Simulation summary

Mn3Ni3AsP2 (P-62m); DFT (r2SCAN); volume scaling exponent of the magnetic moment: 0.88; bulk modulus B: 130 GPa